{"compound": "hexagonal LaAl₁₂O₁₉", "space_group": "P6₃mc", "method": "r2SCAN", "energy above hull [meV/atom]": 68, "cohesive energy [eV/atom]": 6.41, "states at Fermi level [per eV per atom]": 0.11, "unenhanced Sommerfeld coefficient [mJ/(mol K²)]": 8.0, "density [g/cm³]": 4.26}
{"compound": "TiTaGe", "space_group": "P-62m", "method": "r2SCAN", "energy above hull [meV/atom]": 42, "cohesive energy [eV/atom]": 6.03, "states at Fermi level [per eV per atom]": 0.56, "unenhanced Sommerfeld coefficient [mJ/(mol K²)]": 3.96, "density [g/cm³]": 10.26, "formation energy with spin-orbit coupling [eV/atom]": -0.522}